Task: estimate the r2SCAN meta-GGA result for the (001) surface of CuAg2P4O12 (C2/c, no. 15) (terminated by Ag (out of AgPO2), with O, O, P, O, PO2 (out of AgPO2), CuO2 and AgPO2 beneath).
Answer: moment within spheres of topmost atoms (Cu) 0.73 μB

Task: estimate the r2SCAN meta-GGA result for BiScO3 (Pnma).
Answer: isochoric specific heat at 298 K 0.343 J/(g K)

Q: What does r2SCAN meta-GGA give for Sn3SbF9 (Pbcm)?
A: The energy above hull is 2 meV/atom, the cohesive energy is 3.99 eV/atom, the density is 4.75 g/cm³ and the formation energy with spin-orbit coupling is -2.420 eV/atom.

Task: estimate the r2SCAN+rVV10 result for the Pnma CoB(210)/P6/mmm NbAu2(11-20) interface.
Answer: work of separation 3.96 J/m², shortest distance across 2.15 Å and contact potential 0.230 eV